Calculated properties

crystal, space group, case, theory, remark, total magnetic moment per atom [μ_B/atom]
In2MnSn2S6, C2/m, -, DFT (r2SCAN), -, 0.45
BiNb4Se8, "Imm2, orthorhombic", -, DFT (r2SCAN), -, 0.04
TiOBr (titanium oxybromide), "Pmmn, orthorhombic", -, RPBE, it relaxed far from the starting structure; in its own antiferromagnetic order, 0.00
CuICl2, "P-1, triclinic", -, r2SCAN+rVV10, -, 0.00
B2 ScCu, "Pm-3m, cubic", -, r2SCAN+rVV10, -, 0.00
YbAgGe, "P-62m, hexagonal", -, rev-vdW-DF2, -, 0.00
CdZn4Te5, I-4, -, r2SCAN+rVV10, -, 0.00
CsCr(AsO4)2, "C2/m, monoclinic", -, r2SCAN+U, -, 0.08
Sc5S2, C2/c, -, DFT (r2SCAN), -, 0.00
Ba6RhPt2Au, R3, -, DFT (r2SCAN), -, 0.03
Hg2PuF8, I-4, -, r2SCAN+U, -, 0.36
Sm3GaO6, Cmc21, -, DFT (r2SCAN), 4f moments left out, 0.00
BiVCl6, "R-3, rhombohedral", uniaxial [0001] strain of +1%, hybrid DFT (HSE06), -, 0.25
ordered Hf0.5Zr0.5N, "I4_1/amd, tetragonal", -, DFT (r2SCAN), -, 0.00
TiCuAl, "P-62m, hexagonal", -, DFT (r2SCAN), -, 0.00
UPd5Ag2, "I4/mmm, tetragonal", -, DFT (r2SCAN), -, 0.00
Fe6Al2N, P4/mmm, -, DFT (PBEsol), -, 0.96
K3MnCl5, "I4/mcm, tetragonal", -, r2SCAN+U+rVV10, -, 0.00
Cu2CrO5, "I4_1/a, tetragonal", -, hybrid DFT (HSE06), -, 0.00
Fe9Al2Pt, "P-3m1, trigonal", -, DFT (r2SCAN), -, 2.03
NbVF6, I4/mmm, +1% uniaxial strain along [110], DFT-LDA, -, 0.00
MnFeAlS4, "P4_122, tetragonal", -, DFT (r2SCAN), -, 0.00
Ta2Ni4Ir3Se, "Immm, orthorhombic", -, r2SCAN+rVV10, -, 0.00
CsNb6I11, P6322, -, r2SCAN+rVV10, -, 0.00
Pd5Pt2Au2, "P-1, triclinic", -, DFT (r2SCAN), -, 0.23
Sc4Si, "P-1, triclinic", -, DFT (r2SCAN), the magnetic order is undecided, 0.00
Sr3RuO5, Immm, -, DFT (r2SCAN), -, 0.00
Tl3Mn2HfSe6, "C2/m, monoclinic", -, r2SCAN+rVV10, -, 0.76
Cs2LiCrBr6, P-3m1, spins up-up-down, DFT (PBEsol), -, 0.10
Ag3ZrNbS5, "Cc, monoclinic", -, r2SCAN+rVV10, -, 0.00
Ni9In7Se4, R-3m, -, r2SCAN+rVV10, the magnetic order is undecided, 0.04
Cu5I2O12, "C2/m, monoclinic", -, r2SCAN+U, the magnetic order is undecided, 0.00